Simulation summary

## Ti12Al3Sb [Pmmm]
r²SCAN results
mean Bader basin volume (Ti): 14.9 Å³
mean Bader basin volume (Al): 23.4 Å³
mean Bader basin volume (Sb): 29.0 Å³

## hexagonal Ir4 La1 Zn1 [P-6m2], 193Ir Mössbauer parameters
r²SCAN results
mean isomer shift against Ir metal: 0.89 mm/s

## a-Si$_{25.9}$Al$_{11.1}$O$_{52.3}$N$_{10.7}$
HSE06 results
remark: a learned potential made the glass
theoretical gap with tail states: 4.719 eV

## orthorhombic K2 P4 Zn5 [Cmcm]
r²SCAN results
nearest neighbours (Zn–P): 2.36 Å
nearest neighbours (K–P): 3.26 Å

## tetragonal Au1 Ba2 Co1 N1 [P4/mmm], 4.5 GPa
HSE06 results
lowest optical phonon at the zone centre (negative if imaginary): 30.24 cm⁻¹

## monoclinic C2 Cd1 Hg1 O6 [C2/c]
r²SCAN results
mean electron mass: 0.57 m_e

## hexagonal Ta1 Te8 V3 [P-6m2]
r2SCAN+rVV10 results
states at Fermi level with spin-orbit coupling: 0.42 per eV per atom

## interface of GaAs with AlAs$_{0.625}$P$_{0.25}$Sb$_{0.125}$, coherently strained to (001)-oriented GaAs
HSE06+SOC results
electron barrier from the first layer into the second: -0.020 eV
hole barrier from the first layer into the second: 0.388 eV
theoretical first layer's gap: 1.304 eV
theoretical second layer's gap: 1.673 eV

## tetragonal Au4 Pd4 Ti1 [I4/mmm]
r²SCAN results
elastic constant (C11): 222 GPa
elastic constant (C12): 123 GPa
elastic constant (C13): 156 GPa
elastic constant (C33): 227 GPa
elastic constant (C44): 77.4 GPa
elastic constant (C66): 42.7 GPa

## monoclinic Cr2 Ni1 Se4 [C2/m]
r²SCAN results
rms displacement at 298 K (Se, a): 0.083 Å
rms displacement at 298 K (Se, b): 0.078 Å
rms displacement at 298 K (Se, c): 0.078 Å

## orthorhombic Cd1 Se1 Te4 Zn4 [Imm2], substitutional N impurity at the Te site, 4d site at (0, 0.3, 0.28)
HSE06 results
transition level above valence band (0/-1): 0.04 eV
transition level below conduction band (0/-1): 1.98 eV

## TaCoS5 [Cmcm]
r2SCAN+rVV10 results
energy of formation: -0.70 eV/atom

## triclinic In2 Se2 Te2 Zn1 [P1]
r2SCAN+rVV10 results
nearest neighbours (Zn–Se): 2.46 Å
nearest neighbours (In–Se): 2.61 Å
nearest neighbours (Zn–Te): 2.65 Å

## trigonal Mn2 O6 Zn1 [P-31m], 600 K
r2SCAN+U results
median free path (heat carriers): 7.2 nm
median speed (heat carriers): 3.4 km/s
median lifetime (heat carriers): 2.1 ps

## 1L-Mo$_{0.25}$W$_{0.75}$Se$_{2}$/1L-HfNCl
HSE06 with r2SCAN's spin-orbit shift results
theoretical lower sheet's gap: 3.373 eV
theoretical upper sheet's gap: 1.741 eV

## triclinic Ag2 F8 Sc1 Sr1 [P-1]
r²SCAN results
elastic constant (C45): -0.8 GPa
elastic constant (C46): 7.6 GPa
elastic constant (C56): -2.3 GPa